Simulation summary

formula  symmetry  theory  result
TbMn2Ge2  I4/mmm  DFT-r2SCAN  unit cell volume (10 atoms) 181.1 Å³; volume per atom 18.11 Å³
Zn2GeSiP4  I-4  DFT-r2SCAN  unit cell volume (16 atoms) 310.4 Å³; volume per atom 19.40 Å³
PdSbSe  Pmn21  PET-MAD-S 1.6 (machine-learned potential)  unit cell volume 135.5 Å³; number of atoms in the cell 6
LiMgCdSn  F-43m  DFT-PBEsol  unit cell volume 326.4 Å³; number of atoms in the cell 16
FeSi2  P42/mnm  SevenNet-0 (machine-learned potential)  unit cell volume 91.77 Å³; number of formula units Z 2; volume per atom 15.30 Å³
Sr3Ga2O6  R-3c  r2SCAN+U  unit cell volume (hexagonal axes, Z = 18) 3196 Å³
ScZrTiNbC4  Imma  DFT-HSE06  unit cell volume (Z = 4) 368.5 Å³
Ti2Mo5  R-3m  DFT-PBEsol  unit cell volume (hexagonal axes, Z = 3) 320.4 Å³
Mg3Zr2O7  Cmc21  DFT-PBEsol  unit cell volume (Z = 4) 542.9 Å³
CaAuZn2Ge  I4mm  vdW-DF-cx  unit cell volume 188.1 Å³; number of formula units Z 2
InGaTe2  P63mc  PET-OMat-S+D3(BJ) (machine-learned potential)  unit cell volume 260.1 Å³; number of formula units Z 2
TiCr5  C2/m  DFT-r2SCAN  unit cell volume 144.1 Å³; number of formula units Z 2
hcp zinc metal  -  DFT-r2SCAN  unit cell volume (2 atoms) 28.73 Å³
MoO(AsO4)  Cc  r2SCAN+U  unit cell volume 394.8 Å³; number of formula units Z 4; volume per atom 14.10 Å³
RbInS2  R-3m  AM05  unit cell volume (hexagonal axes, Z = 3) 305.3 Å³
wurtzite cadmium(II) selenide  -  DFT (LDA)  unit cell volume 108.1 Å³; number of atoms in the cell 4; volume per atom 27.02 Å³
LiBeN  P4/nmm  DFT-PBE  unit cell volume (6 atoms) 43.62 Å³
In4AlSb5  I-4  r2SCAN+D3(BJ)  unit cell volume (20 atoms) 668.1 Å³
LiNiGe  P4/nmm  DFT-PBEsol  unit cell volume (6 atoms) 88.56 Å³; volume per atom 14.76 Å³
YPd3Bi3  P63mc  r2SCAN+rVV10  unit cell volume 323.3 Å³; number of formula units Z 2
SrAgCuSi2  F222  vdW-DF-cx  unit cell volume 369.3 Å³; number of atoms in the cell 20
Co3Ni  Pmmn  MEAM (force field)  unit cell volume (Z = 2) 88.42 Å³
AlInGaBAs4  Pm  DFT-PBEsol  unit cell volume (Z = 1) 171.8 Å³
Ba2TiO4  I4/mmm  MACE-MPA-0 (machine-learned potential)  unit cell volume (Z = 2) 220.5 Å³; volume per atom 15.75 Å³
KNaCdSnS4  I-4  DFT-HSE06  unit cell volume (Z = 2) 437.6 Å³
Cs3CuFeO4  C2/c  DFT-r2SCAN  unit cell volume 744.8 Å³; number of formula units Z 4
Sc5SbP4  Immm  DFT-PBEsol  unit cell volume 386.3 Å³; number of formula units Z 2; volume per atom 19.31 Å³
Na3Tb3ThCl16  C2  DFT-r2SCAN  unit cell volume 1141 Å³; number of atoms in the cell 46; volume per atom 24.81 Å³
Y2CoPt3Si4  P-4m2  r2SCAN+rVV10  unit cell volume 165.0 Å³; number of atoms in the cell 10; volume per atom 16.50 Å³
ZrAgZn2  Fm-3m  PET-OMat-S (machine-learned potential)  unit cell volume (Z = 4) 272.7 Å³
Mo2As2P  Cm  DFT-HSE06  unit cell volume (Z = 4) 328.8 Å³; volume per atom 16.44 Å³
AgVI3  Pnma  DFT-r2SCAN  unit cell volume 686.0 Å³; number of formula units Z 4